DFT results

DFT-r2SCAN gives trigonal Mo2GaKO8 [P-3] a unit cell volume (Z = 1) of 191.9 Å³ and a volume per atom of 15.99 Å³. DFT-r2SCAN predicts that KTl2In3F12 [R-3m] has a unit cell volume (hexagonal axes) of 972.0 Å³ and a number of atoms in the cell of 54. DFT-r2SCAN gives monoclinic HgZnTeSe [Cm] a unit cell volume of 458.9 Å³ and a number of formula units Z of 4. rSCAN predicts that orthorhombic VTaB4 [Immm] has a unit cell volume (Z = 2) of 102.3 Å³ and a volume per atom of 8.528 Å³. LC-ωPBE predicts that rhombohedral GaIn2P3 [R3] has a unit cell volume (hexagonal axes) of 817.6 Å³ and a number of formula units Z of 6. r2SCAN+rVV10 predicts that CoAs2O6 [P-31m] has a unit cell volume (9 atoms) of 87.93 Å³. DFT-r2SCAN predicts that tetragonal La2Cu2Sb2N [I4/mmm] has a unit cell volume of 319.4 Å³ and a number of formula units Z of 2. PET-OMat-S (machine-learned potential) gives Mg3ZnSe2Te2 [R3m] a unit cell volume (hexagonal axes) of 706.8 Å³ and a number of formula units Z of 3.